rhombohedral AsClLaRb in R3m by SevenNet-0 (machine-learned potential) -> unit-cell volume (hexagonal axes) 411.7 Å³, number of atoms in the cell 12
SrGa2O4 in R-3m by HSE06 -> unit-cell volume (hexagonal axes, Z = 3) 281.4 Å³